Simulation summary

cubic HfAuIn (space group F-43m, #216) by r2SCAN meta-GGA -> band edge's slope at 300 K (valence edge at a fixed lattice) 0.09 meV/K, band edge's zero point shift (valence edge at a fixed lattice) 9 meV, band edge's shift at 300 K (valence edge at a fixed lattice) 29 meV
Sr(SCN)2 (space group C2/c) by r2SCAN meta-GGA -> band edge's slope at 300 K (conduction edge at a fixed lattice) -0.77 meV/K, band edge's zero point shift (conduction edge at a fixed lattice) -233 meV, band edge's shift at 300 K (conduction edge at a fixed lattice) -391 meV
monoclinic ZrMo2O8 (space group C2/m, #12) by r2SCAN meta-GGA -> band edge's slope at 300 K (valence edge at a fixed lattice) 0.53 meV/K, band edge's zero point shift (valence edge at a fixed lattice) 326 meV, band edge's shift at 300 K (valence edge at a fixed lattice) 423 meV
SrSi6N8 (space group Imm2) by r2SCAN meta-GGA -> band edge's slope at 300 K (valence edge at a fixed lattice) 0.36 meV/K, band edge's zero point shift (valence edge at a fixed lattice) 227 meV, band edge's shift at 300 K (valence edge at a fixed lattice) 294 meV
rhombohedral Co3InSnS2 (space group R-3m, #166) by r2SCAN meta-GGA -> band edge's slope at 300 K (valence edge at a fixed lattice) 0.05 meV/K, band edge's zero point shift (valence edge at a fixed lattice) 10 meV, band edge's shift at 300 K (valence edge at a fixed lattice) 20 meV
tetragonal ordered MgSn0.5Ge0.5P2 (space group I-4, #82) by r2SCAN meta-GGA -> band edge's slope at 300 K (conduction edge at a fixed lattice) -0.29 meV/K, band edge's zero point shift (conduction edge at a fixed lattice) -60 meV, band edge's shift at 300 K (conduction edge at a fixed lattice) -115 meV
chalcopyrite BeGeAs2 by r2SCAN meta-GGA -> band edge's slope at 300 K (conduction edge at a fixed lattice) -0.18 meV/K, band edge's zero point shift (conduction edge at a fixed lattice) -36 meV, band edge's shift at 300 K (conduction edge at a fixed lattice) -72 meV
beta-Ge3N4 by r2SCAN meta-GGA -> band edge's slope at 300 K (valence edge at a fixed lattice) 0.37 meV/K, band edge's zero point shift (valence edge at a fixed lattice) 234 meV, band edge's shift at 300 K (valence edge at a fixed lattice) 293 meV
rhombohedral Mg3MoO6 (space group R3, #146) by r2SCAN meta-GGA -> band edge's slope at 300 K (valence edge at a fixed lattice) 0.57 meV/K, band edge's zero point shift (valence edge at a fixed lattice) 367 meV, band edge's shift at 300 K (valence edge at a fixed lattice) 451 meV